First-principles data

r²SCAN gives the Sc-Mn-Pd compound ScMn₂Pd₅ in I4/mmm a mean Sc Bader volume of 10.1 Å³, a mean Mn Bader volume of 11.2 Å³ and a mean Pd Bader volume of 17.9 Å³.
r²SCAN gives Sr₃P₃O₁₀Cl in Pnma a mean Sr Bader volume of 17.0 Å³, a mean P Bader volume of 2.8 Å³, a mean O Bader volume of 15.8 Å³ and a mean Cl Bader volume of 31.0 Å³.
r²SCAN predicts that Pd3Cu2As in Cmmm has a mean Pd Bader volume of 15.6 Å³, a mean Cu Bader volume of 11.3 Å³ and a mean As Bader volume of 14.8 Å³.
r²SCAN predicts that AcSi₇P₁₀ in P1 has a mean Ac Bader volume of 26.6 Å³, a mean Si Bader volume of 8.9 Å³ and a mean P Bader volume of 27.0 Å³.
r2SCAN+rVV10 gives Tl4Y3BiSe8 in R-3m a mean Tl Bader volume of 30.5 Å³, a mean Y Bader volume of 15.4 Å³, a mean Bi Bader volume of 23.3 Å³ and a mean Se Bader volume of 33.7 Å³.
r²SCAN predicts that strontium calcium vanadium oxide (Sr₂CaV₂O₈) in R3̄m has a mean Sr Bader volume of 16.0 Å³, a mean Ca Bader volume of 13.1 Å³, a mean V Bader volume of 7.2 Å³ and a mean O Bader volume of 14.9 Å³.
r²SCAN gives zirconium nickel phosphide (ZrNi₅P) in P4/mmm a mean Zr Bader volume of 12.1 Å³, a mean Ni Bader volume of 12.3 Å³ and a mean P Bader volume of 13.1 Å³.
r²SCAN predicts that ScZrNi in Pnma has a mean Sc Bader volume of 12.6 Å³, a mean Zr Bader volume of 17.5 Å³ and a mean Ni Bader volume of 26.4 Å³.
r²SCAN gives SrBi2O4 in I41 a mean Sr Bader volume of 20.3 Å³, a mean Bi Bader volume of 21.2 Å³ and a mean O Bader volume of 17.1 Å³.
r2SCAN+rVV10 gives BaAuI6 in P-1 a mean Ba Bader volume of 28.7 Å³, a mean Au Bader volume of 27.0 Å³ and a mean I Bader volume of 44.3 Å³.
r2SCAN+rVV10 gives Ag4SbSe4 in C2/m a mean Ag Bader volume of 19.8 Å³, a mean Sb Bader volume of 21.0 Å³ and a mean Se Bader volume of 25.0 Å³.
r2SCAN+U predicts that magnesium titanium oxide (Mg₂Ti₄O₉) in P3̄c1 has a mean Mg Bader volume of 4.6 Å³, a mean Ti Bader volume of 7.4 Å³ and a mean O Bader volume of 12.9 Å³.
r²SCAN gives the Sc-Ir-Zn compound Sc₂Ir₂Zn in C2/c a mean Sc Bader volume of 11.0 Å³, a mean Ir Bader volume of 25.6 Å³ and a mean Zn Bader volume of 15.5 Å³.
r2SCAN+rVV10 gives lead lanthanum bromide (PbLa₂Br₂) in R3̄m a mean Pb Bader volume of 45.4 Å³, a mean La Bader volume of 24.9 Å³ and a mean Br Bader volume of 41.6 Å³.
r2SCAN+rVV10 predicts that terbium rhodium iodide (Tb₇RhI₁₂) in R3̄ has a mean Tb Bader volume of 19.0 Å³, a mean Rh Bader volume of 36.3 Å³ and a mean I Bader volume of 47.2 Å³.
r²SCAN predicts that Pt4GaAl3 in R3 has a mean Pt Bader volume of 22.7 Å³, a mean Ga Bader volume of 10.9 Å³ and a mean Al Bader volume of 5.0 Å³.
r²SCAN gives Ag3Sc3ZrSe8 in R-3m a mean Ag Bader volume of 19.6 Å³, a mean Sc Bader volume of 10.8 Å³, a mean Zr Bader volume of 13.4 Å³ and a mean Se Bader volume of 30.5 Å³.
r²SCAN gives the Sm-Au-In compound SmAu₂In in Fm3̄m a mean Sm Bader volume of 17.3 Å³, a mean Au Bader volume of 24.8 Å³ and a mean In Bader volume of 19.8 Å³.
r2SCAN+rVV10 predicts that TeSeO in P2₁/m has a mean Te Bader volume of 19.6 Å³, a mean Se Bader volume of 29.5 Å³ and a mean O Bader volume of 12.7 Å³.
r²SCAN predicts that hafnium iridium nitride (Hf₆IrN) in P1̄ has a mean Hf Bader volume of 17.9 Å³, a mean Ir Bader volume of 30.5 Å³ and a mean N Bader volume of 11.4 Å³.
r²SCAN gives scandium gallium nitride (Sc₃GaN) in Cmcm a mean Sc Bader volume of 12.6 Å³, a mean Ga Bader volume of 31.8 Å³ and a mean N Bader volume of 15.1 Å³.
r²SCAN gives the W-Mo compound WMo₃ in Pm3̄n a mean W Bader volume of 17.7 Å³ and a mean Mo Bader volume of 15.3 Å³.
r²SCAN gives the Pd-Zn-Bi compound Pd₁₂ZnBi₃ in P4/mmm a mean Pd Bader volume of 16.4 Å³, a mean Zn Bader volume of 11.7 Å³ and a mean Bi Bader volume of 18.5 Å³.
r²SCAN predicts that Co2Ni in C2/m has a mean Co Bader volume of 10.5 Å³ and a mean Ni Bader volume of 10.8 Å³.